Simulation summary

At the r²SCAN level, ordered CdSiAs₀.₅P₁.₅ (C2, no. 5) shows a single-crystal elastic constant C44 of 51.2 GPa, a single-crystal elastic constant C55 of 33.8 GPa, a single-crystal elastic constant C66 of 54.7 GPa, a single-crystal elastic constant C15 of -18.2 GPa, a single-crystal elastic constant C25 of 3.2 GPa and a single-crystal elastic constant C35 of 10.1 GPa. According to r²SCAN, Cu₃GeO₄ (Pmn2₁, no. 31) has a single-crystal elastic constant C44 of 5.0 GPa, a single-crystal elastic constant C55 of 14.5 GPa and a single-crystal elastic constant C66 of 50.1 GPa. According to r²SCAN, zinc scandium nitride (ZnSc₃N₂) (P6₃/mmc, no. 194) has a single-crystal elastic constant C11 of 264 GPa, a single-crystal elastic constant C12 of 84.9 GPa, a single-crystal elastic constant C13 of 53.8 GPa, a single-crystal elastic constant C33 of 219 GPa and a single-crystal elastic constant C44 of 36.7 GPa. According to r²SCAN, europium ruthenium hydride (Eu₂RuH₆) (Fm-3m, no. 225) has a single-crystal elastic constant C11 of 110 GPa, a single-crystal elastic constant C12 of 29.5 GPa and a single-crystal elastic constant C44 of 29.4 GPa. According to r²SCAN, neodymium manganese germanide (NdMnGe) (P4/nmm, no. 129) has a single-crystal elastic constant C11 of 149 GPa, a single-crystal elastic constant C12 of 31.6 GPa, a single-crystal elastic constant C13 of 47.9 GPa, a single-crystal elastic constant C33 of 132 GPa, a single-crystal elastic constant C44 of 54.2 GPa and a single-crystal elastic constant C66 of 64.6 GPa. According to r²SCAN, intermetallic VZn₂ (I4/mmm, no. 139) has a single-crystal elastic constant C11 of 216 GPa, a single-crystal elastic constant C12 of 30.0 GPa, a single-crystal elastic constant C13 of 82.4 GPa, a single-crystal elastic constant C33 of 184 GPa, a single-crystal elastic constant C44 of 98.3 GPa and a single-crystal elastic constant C66 of 13.0 GPa. According to r²SCAN+rVV10, C₁₀H₂₆IKN₂O₆ (P-1, no. 2) has a single-crystal elastic constant C44 of 9.1 GPa, a single-crystal elastic constant C55 of 7.9 GPa, a single-crystal elastic constant C66 of 6.9 GPa, a single-crystal elastic constant C14 of -2.2 GPa, a single-crystal elastic constant C15 of -3.8 GPa and a single-crystal elastic constant C16 of -1.3 GPa. According to r²SCAN, strontium aluminum germanide (Sr₄Al₃Ge) (Pmm2, no. 25) has a single-crystal elastic constant C11 of 70.4 GPa, a single-crystal elastic constant C12 of 16.4 GPa, a single-crystal elastic constant C13 of 19.1 GPa, a single-crystal elastic constant C22 of 47.1 GPa, a single-crystal elastic constant C23 of 27.7 GPa and a single-crystal elastic constant C33 of 49.6 GPa.